Compound & Space group & Case & Theory & Result \\
\hline
Cd3O2S & Cc, no. 9 & substitutional As impurity at the S site, 1 in 6 & r2SCAN+D3(BJ)-ATM & theoretical energy gap between occupied and unoccupied states 0.157 eV \\
ordered Hf0.5Ti3.5AlN3 & P3m1, no. 156 & substitutional C impurity at the N site (site 2 of 6), 4.17% C & HSE06 & theoretical energy gap between occupied and unoccupied states 0.000 eV; largest atomic spin magnetic moment 0.057 μB \\
TlAu3O6 & C2/m & Pb substituting for Au (site 2 of 2), 1 in 9 & rVV10 & theoretical energy gap between occupied and unoccupied states 0.033 eV \\
Zn6SSe5 & Pmm2, no. 25 & substitutional Fe impurity at the Zn site (site 3 of 4), 1 in 24 & PBEsol & theoretical energy gap between occupied and unoccupied states 0.000 eV \\
ordered InTe0.375Se0.375S0.25 & Pm, no. 6 & neutral S antisite on the In site (site 8 of 8), 32-atom cell & rVV10 & theoretical energy gap between occupied and unoccupied states 0.000 eV \\
SiSn & P3m1 & neutral Sn vacancy (site 4 of 4), 32-atom cell & HSE06 & theoretical energy gap between occupied and unoccupied states 0.000 eV \\
ordered Cd0.5Zn0.5SnAs2 & I-4, no. 82 & - & r2SCAN & theoretical energy gap between occupied and unoccupied states 0.117 eV \\
Ti2PtNiSi2 & R3m & neutral Ti vacancy (10-fold site), 24-atom cell & GAM & theoretical energy gap between occupied and unoccupied states 0.000 eV \\
In7P2As2Sb3 & P1, no. 1 & substitutional Sn impurity at the Sb site (site 1 of 3), 1 in 6 & LDA & theoretical energy gap between occupied and unoccupied states 0.000 eV \\
stannite Cu2ZnSnSe4 & - & substitutional Rh impurity at the Cu site, 10% Rh & HSE06 & theoretical energy gap between occupied and unoccupied states 0.180 eV; total magnetic moment per cell 2 μB; largest atomic spin magnetic moment 1.353 μB \\